DFT results

Q: What does DFT (r2SCAN) give for Rb₃Gd₂O₅ in Pm, #6?
A: The volume of the conventional unit cell (20 atoms) is 367.2 Å³ and the volume per atom is 18.36 Å³.

Q: What does r²SCAN+rVV10 give for Sn₃Ge₂₀ in Pm3̄n, #223?
A: The volume of the conventional unit cell is 1254 Å³ and the number of formula units Z is 2.

Q: What does HSE12s give for Hf2Zr4B3C in C2?
A: The volume of the conventional unit cell (Z = 2) is 330.1 Å³.

Task: estimate the DFT (r2SCAN) result for Zr₄HfGa in P4/mmm, #123.
Answer: volume of the conventional unit cell 130.5 Å³ and number of formula units Z 1

Q: What does DFT (r2SCAN) give for Ce3PS2 in Immm?
A: The volume of the conventional unit cell (Z = 2) is 301.3 Å³.

Task: estimate the MACE-MPA-0 (machine-learned potential) result for Ta₂N in I4₁/amd, #141 (remark: doubtful: it relaxed to a cell whose proportions differ from the given one's by over 8%).
Answer: volume of the conventional unit cell (12 atoms) 159.3 Å³

Task: estimate the rev-vdW-DF2 result for L12 YPd3 in Pm-3m.
Answer: volume of the conventional unit cell (4 atoms) 68.64 Å³

Q: What does DFT (r2SCAN) give for Ba₂Pd₃AgIn₄ in P4̄m2, #115?
A: The volume of the conventional unit cell (Z = 1) is 252.3 Å³.

Q: What does DFT-PBEsol give for zinc-blende InP in F-43m?
A: The volume of the conventional unit cell is 203.2 Å³ and the number of atoms in the cell is 8.

Task: estimate the DFT (r2SCAN) result for NdPtGa in Pnma, #62.
Answer: volume of the conventional unit cell 248.9 Å³ and number of formula units Z 4

Task: estimate the DFT (r2SCAN) result for Tl₄GeO₄ in I4₁/a, #88.
Answer: volume of the conventional unit cell 830.9 Å³ and number of formula units Z 4

Q: What does PET-OMat-S (machine-learned potential) give for CaFe₃O₅ in Cmcm, #63?
A: The volume of the conventional unit cell (36 atoms) is 400.3 Å³.